DFT results

1. TlSe-type In0.5Ga0.5Te [I4/mcm, no. 140]: PBEsol average volume per atom 28.2 Å³ per atom